Cd3PbTe4 (Pm-3m) was studied in SCAN, where its density of states within about 0.2 eV of the Fermi level equals 0.239 states/eV per atom.
Mobile electrons in Ba2Ca(BO3)2 (C2/m) was studied in HSE06 with spin–orbit coupling, where its Seebeck coefficient at 300 K (doping 1e+18 per cm³) equals -464 μV/K, its Seebeck coefficient at 300 K (doping 1e+19 per cm³) equals -270 μV/K, its Seebeck coefficient at 300 K (doping 1e+20 per cm³) equals -104 μV/K and its Seebeck coefficient at 300 K (doping 1e+21 per cm³) equals -26 μV/K.
Within r²SCAN with HSE06 band edges, an yttrium-on-tantalum antisite in M-yttrium tantalate (remark: further charges may be stable) is found to have a unpaired electrons (charge 0) of 0.00, a unpaired electrons (charge -1) of 1 and a unpaired electrons (charge -2) of 0.00.
Within r2SCAN, Li7TaO6 (R3) is found to have a static permittivity of 12.3.